First-principles data

pseudobrookite Ti2MgO5
functional: r2SCAN
unit cell volume (Z = 4): 363.2 Å³
volume per atom: 11.35 Å³

ordered Sn0.375Ge0.375Si0.25 [R3m]
functional: PBEsol
cell volume V (hexagonal axes, 24 atoms): 630.0 Å³
volume per atom: 26.25 Å³

bcc Ag
functional: r2SCAN
cell volume V: 34.99 Å³
number of atoms in the cell: 2
volume per atom: 17.49 Å³

Ca-Mg-Zn-Cu compound CaMg5ZnCu [Imm2]
functional: PET-OMat-S (machine-learned potential)
unit-cell volume: 357.0 Å³
number of atoms in the cell: 16
volume per atom: 22.31 Å³

samarium nickel silicide (Sm3NiSi2) [Pnma]
functional: PBEsol
unit cell volume (Z = 4): 533.5 Å³

HgCuTeI [Pna21]
functional: r2SCAN+rVV10
unit cell volume (16 atoms): 490.1 Å³

lead cobalt manganese oxide (PbCo3Mn4O12) [R-3]
functional: PBE+U
volume of the unit cell (hexagonal axes): 619.8 Å³
number of atoms in the cell: 60

Mn3GaVSe8 [R3m]
functional: r2SCAN
unit cell volume (hexagonal axes, Z = 3): 870.1 Å³